Cd5TeS4 [I-4m2], H interstitial defect (H_i) | HSE06 hybrid DFT | E(0/+) - E_VBM 1.36 eV | E_CBM - E(0/+) 0.02 eV
Hg2BrF2 [P-1] | r2SCAN+rVV10 | electron m* at 12° relative to [1−1−1] 0.73 mₑ | electron m* at 6° relative to [1−11] 0.91 mₑ | me* at 32° from the (100) plane normal 1.2 mₑ
Nb3TeICl6 [P3m1] | r2SCAN+rVV10 | hole eff. mass (ab plane) 9.2 mₑ | effective mass of holes in the c direction 5.0 mₑ
TlInSe2(110) [I4/mcm] covered by NdB6(111) [Pm-3m] | r2SCAN+rVV10 | minimum distance across the interface d_min 2.75 Å | interfacial dipole 0.26 eV
FeCo2B [Pnma], (121) face | r2SCAN meta-GGA | work function Φ 4.8 eV
WMo [P21/m] | r2SCAN meta-GGA | formation energy 0.0 eV/atom
Rb2KCu3Cl6 [C2/m] | DFT (PBEsol) | bulk modulus K 10 GPa
Mg4Rh2AgAu [R-3m] | r2SCAN meta-GGA | interband part of Im ε(ω) at a photon energy of 0.5 eV 81 | interband part of Im ε(ω) at a photon energy of 0.75 eV 21 | interband part of Im ε(ω) at a photon energy of 1 eV 14 | interband part of Im ε(ω) at a photon energy of 1.25 eV 14 | interband part of Im ε(ω) at a photon energy of 1.5 eV 13 | interband part of Im ε(ω) at a photon energy of 2 eV 9.7